Calculations on Sr2Ir3O8 (C2/m) with r2SCAN yield a C46 of 0.7 GPa. Calculations on tetragonal zinc aluminum selenide (ZnAl2Se4) (I-42m) (-2% biaxial strain in the (110) plane) with HSE06 (remark: without LO-TO splitting) yield an ω_max(Γ) of 419 cm^-1. With PBEsol, we obtain for tetragonal BeLiSb (P4/nmm) a bulk modulus of 54 GPa. With r2SCAN, we obtain for a tetragonal tungsten trioxide(0 0 1) slab (P4/nmm) (a half layer of O termination above W) a surface formation energy of 0.39 J/m2.